Formula, Space group, Theory, Result, experimental value
Au2 Cs2 Se3, C2/c, r2SCAN+rVV10 shifted to the HSE06 gap, n_b(589 nm) 2.50; principal index of refraction at λ = 589 nm with vibration direction 22° from c 2.62; refractive index at 589 nm in a direction 22° from the a axis 2.90, -
squaric acid (C4H2O4), -, r2SCAN+rVV10 shifted to the HSE06 gap, n_b(589 nm) 1.47; refractive index at 589 nm in a direction 20° from the a axis 2.10; principal index of refraction at λ = 589 nm with vibration direction 20° from c 2.11, -
Na4 S8 Tb1 Y3, R-3m, r2SCAN shifted to the HSE06 gap, refractive index at 589 nm (E ⊥ c) 2.35; real part of the refractive index for E ∥ c at 589 nm 2.22, -
Ag1 Li5 Se3, C2/c, r2SCAN shifted to the HSE06 gap, refractive index at 589 nm for light polarized almost perpendicular to the bc plane 2.30; n_b(589 nm) 2.32; principal index of refraction at λ = 589 nm with vibration direction 3° from c 2.35, -
C16H12MnN8, C2/c, r2SCAN+rVV10 shifted to the HSE06 gap, real part of the refractive index for E ∥ c at 589 nm 1.66; n_b(589 nm) 1.67; index of refraction for 589 nm light polarized perpendicular to the bc-plane 1.88, -
Ce1 Cl4 H2 Pr1, P-6m2, r2SCAN+rVV10 shifted to the HSE06 gap, refractive index at 589 nm (E ⊥ c) 1.85; real part of the refractive index for E ∥ c at 589 nm 1.74, -
Hg2 In1 Na1 S4, I-42m, r2SCAN+rVV10 shifted to the HSE06 gap, refractive index at 589 nm (E ⊥ c) 2.74; real part of the refractive index for E ∥ c at 589 nm 2.61, -
F7 O1 V2, Pc, r2SCAN+U+rVV10 shifted to the HSE06 gap, n_b(589 nm) 1.83; refractive index at 589 nm in a direction 30° from the a axis 1.85; principal index of refraction at λ = 589 nm with vibration direction 46° from c 1.96, -
Br4 Cs1 Rb1 Zn1, P21/m, r2SCAN+rVV10 shifted to the HSE06 gap, refractive index at 589 nm in a direction 32° from the a axis 1.76; n_b(589 nm) 1.77; principal index of refraction at λ = 589 nm with vibration direction 11° from c 1.77, -
BaSbSe2F, P-1, r2SCAN+rVV10 shifted to the HSE06 gap, principal index of refraction at λ = 589 nm with vibration direction 17° from c 2.68; n_b(589 nm) 2.95; refractive index at 589 nm in a direction 12° from the a axis 3.30, -
Li1 O5 Pa1 Ti1, C2/c, r2SCAN shifted to the HSE06 gap + SOC, refractive index along the a axis at 589 nm 1.91; refractive index n for 589 nm light polarised normal to (001) 2.00; n_b(589 nm) 2.00, -
Bi2 Ca1 O6 Tc1, P21/c, r2SCAN shifted to the HSE06 gap, n_b(589 nm) 2.51; principal index of refraction at λ = 589 nm with vibration direction 52° from c 2.52; refractive index at 589 nm in a direction 18° from the a axis 2.56, -
Cs1 Cu1 S6, P-1, r2SCAN+rVV10 shifted to the HSE06 gap, "refractive index at 589 nm in a direction 12° from the a axis 2.25; principal index of refraction at λ = 589 nm with vibration direction 16° from c 2.61; n(589 nm, E nearly ⊥ ac) 2.88", -
CeAc(BO3)2, C2/c, r2SCAN+U shifted to the HSE06 gap, refractive index at 589 nm in a direction 34° from the a axis 1.72; principal index of refraction at λ = 589 nm with vibration direction 54° from c 1.78; n_b(589 nm) 1.79, -
BaCaTa2O7, Immm, r2SCAN shifted to the HSE06 gap, refractive index along the a axis at 589 nm 2.04; n_b(589 nm) 2.05; real part of the refractive index for E ∥ c at 589 nm 2.09, -
K3 Na1 O8 Os2, P-3m1, r2SCAN shifted to the HSE06 gap, refractive index at 589 nm (E ⊥ c) 1.95; real part of the refractive index for E ∥ c at 589 nm 2.00, -
Ca1 Cu1 S3 Y1, P21/m, r2SCAN shifted to the HSE06 gap, refractive index at 589 nm in a direction 34° from the a axis 2.52; n_b(589 nm) 2.60; principal index of refraction at λ = 589 nm with vibration direction 46° from c 2.64, -
Cl6 K1 Pu1 Sr1, P-31c, r2SCAN+rVV10 shifted to the HSE06 gap, refractive index at 589 nm (E ⊥ c) 1.62; real part of the refractive index for E ∥ c at 589 nm 1.59, -
Ho1 Li3 Nd2 S6, C2/m, r2SCAN shifted to the HSE06 gap, refractive index n for 589 nm light polarised normal to (001) 2.39; refractive index along the a axis at 589 nm 2.51; n_b(589 nm) 2.51, -
Sr2SiO4, P21/m, r2SCAN shifted to the HSE06 gap, n_b(589 nm) 1.73; principal index of refraction at λ = 589 nm with vibration direction 47° from c 1.74; refractive index at 589 nm in a direction 31° from the a axis 1.75, "Sr2SiO4 (monoclinic, P21/c): refractive index 1.758 (at 589 nm, greatest principal value)"
C26H20N2O2S4, P-1, r2SCAN+rVV10 shifted to the HSE06 gap, 589 nm refractive index along an indicatrix axis inclined at 32° to b 1.70; refractive index at 589 nm in a direction 42° from the a axis 2.71; principal index of refraction at λ = 589 nm with vibration direction 41° from c 3.39, -
S1 Se2 Zr1, P21/m, r2SCAN+rVV10 shifted to the HSE06 gap, refractive index n for 589 nm light polarised normal to (001) 3.09; n_b(589 nm) 3.28; refractive index along the a axis at 589 nm 4.10, -
Ag1 F5 V1, C2/c, r2SCAN+U shifted to the HSE06 gap, principal index of refraction at λ = 589 nm with vibration direction 8° from c 1.62; refractive index at 589 nm for light polarized almost perpendicular to the bc plane 1.76; n_b(589 nm) 2.12, -
rhombohedral acetamide (C2H5NO), -, r2SCAN+rVV10 shifted to the HSE06 gap, refractive index at 589 nm (E ⊥ c) 1.58; real part of the refractive index for E ∥ c at 589 nm 1.50, -
Fe1 O6 Sc2 Ti1, P1, r2SCAN+U shifted to the HSE06 gap, principal index of refraction at λ = 589 nm with vibration direction 26° from c 2.24; 589 nm refractive index along an indicatrix axis inclined at 27° to b 2.30; refractive index at 589 nm in a direction 44° from the a axis 2.31, -
RuTe8Cl2, C2/c, r2SCAN+rVV10 shifted to the HSE06 gap, n_b(589 nm) 3.71; refractive index along the a axis at 589 nm 4.57; refractive index n for 589 nm light polarised normal to (001) 4.88, -
Cu2 F6 Ni1, C2/m, r2SCAN+U shifted to the HSE06 gap, refractive index at 589 nm in a direction 35° from the a axis 1.52; principal index of refraction at λ = 589 nm with vibration direction 40° from c 1.60; n_b(589 nm) 1.63, -
Ag1 O1 S1 Y1, Pcca, r2SCAN shifted to the HSE06 gap, refractive index along the a axis at 589 nm 2.60; n_b(589 nm) 2.66; real part of the refractive index for E ∥ c at 589 nm 2.61, -
Ge1 Sb1 Te3, R-3, r2SCAN shifted to the HSE06 gap + SOC, refractive index at 589 nm (E ⊥ c) 4.52; real part of the refractive index for E ∥ c at 589 nm 4.61, -
Zn4Si2O7(OH)2·H2O, Imm2, r2SCAN shifted to the HSE06 gap, refractive index along the a axis at 589 nm 1.60; n_b(589 nm) 1.59; real part of the refractive index for E ∥ c at 589 nm 1.62, "refractive index 1.62 (hemimorphite, at 589 nm), refractive index 1.619 (hemimorphite, at 589 nm)"
Cd1 Hg1 Se4 Sn1, I-4, r2SCAN+rVV10 shifted to the HSE06 gap, refractive index at 589 nm (E ⊥ c) 3.10; real part of the refractive index for E ∥ c at 589 nm 3.16, -
Li4 Pa1 S4, C2/m, r2SCAN shifted to the HSE06 gap, refractive index at 589 nm in a direction 27° from the a axis 1.94; principal index of refraction at λ = 589 nm with vibration direction 62° from c 2.04; n_b(589 nm) 2.07, -